Calculated properties

Calculations on SrAu2SiTe3Se (P1) with DFT (PBEsol) yield a cell volume (Z = 1) of 233.6 Å³. With r²SCAN+rVV10, we obtain for RbOCN (Ima2) a cell volume (16 atoms) of 280.6 Å³.